DFT results

With DFT-r2SCAN, we obtain for orthorhombic Ni12B5As (Immm, No. 71) an electron occupation of the 4p subshell per arsenic atom of 3.8 and an As 4p-band center vs. EF (occupied states) of -5.95 eV.
Calculations on hexagonal Ba2NiSi3 (P-62m, No. 189) with DFT-r2SCAN yield an electron occupation of the 5p subshell per barium atom of 6.0, a Ba 5p-band center vs. EF (occupied states) of -14.10 eV, an electron occupation of the 3d subshell per nickel atom of 8.9, a Ni 3d-band center vs. EF (occupied states) of -2.12 eV, an electron occupation of the 3p subshell per silicon atom of 3.4 and a Si 3p-band center vs. EF (occupied states) of -2.90 eV.
With DFT-r2SCAN, we obtain for Pt5Au3 (Cmmm) an electron occupation of the 5d subshell per platinum atom of 9.0, a Pt 5d-band center vs. EF (occupied states) of -2.84 eV, an electron occupation of the 5d subshell per gold atom of 9.7 and an Au 5d-band center vs. EF (occupied states) of -4.33 eV.
Calculations on monoclinic CuSe2Cl (P21/c, No. 14) with r2SCAN+rVV10 yield an electron occupation of the 3d subshell per copper atom of 9.7, a Cu 3d-band center vs. VBM (occupied states) of -1.55 eV, an electron occupation of the 4p subshell per selenium atom of 4.1, a Se 4p-band center vs. VBM (occupied states) of -3.90 eV, an electron occupation of the 3p subshell per chlorine atom of 5.6 and a Cl 3p-band center vs. VBM (occupied states) of -3.30 eV.
Calculations on monoclinic La6Au2ON (P21/c, No. 14) with r2SCAN+rVV10 yield an electron occupation of the 2p subshell per oxygen atom of 4.8, an O 2p-band center vs. EF (occupied states) of -5.13 eV, an electron occupation of the 2p subshell per nitrogen atom of 3.9 and a N 2p-band center vs. EF (occupied states) of -3.18 eV.
Calculations on orthorhombic BaH2Cl4 (Fddd, No. 70) with r2SCAN+rVV10 yield an electron occupation of the 5p subshell per barium atom of 6.0, a Ba 5p-band center vs. VBM (occupied states) of -10.33 eV, an electron occupation of the 1s subshell per hydrogen atom of 0.5, a H 1s-band center vs. VBM (occupied states) of -4.66 eV, an electron occupation of the 3p subshell per chlorine atom of 5.6 and a Cl 3p-band center vs. VBM (occupied states) of -1.03 eV.
With DFT-r2SCAN, we obtain for Zr3Te (I-4) an electron occupation of the 4d subshell per zirconium atom of 3.2, a Zr 4d-band center vs. EF (occupied states) of -1.58 eV, an electron occupation of the 5s subshell per tellurium atom of 1.6, a Te 5s-band center vs. EF (occupied states) of -13.15 eV, an electron occupation of the 5p subshell per tellurium atom of 4.1 and a Te 5p-band center vs. EF (occupied states) of -5.15 eV.
With DFT-r2SCAN, we obtain for triclinic K2CaV2O7 (P-1, No. 2) an electron occupation of the 3p subshell per potassium atom of 6.0, a K 3p-band center vs. VBM (occupied states) of -11.21 eV, an electron occupation of the 3d subshell per vanadium atom of 3.0, a V 3d-band center vs. VBM (occupied states) of -2.80 eV, an electron occupation of the 2p subshell per oxygen atom of 4.9 and an O 2p-band center vs. VBM (occupied states) of -1.74 eV.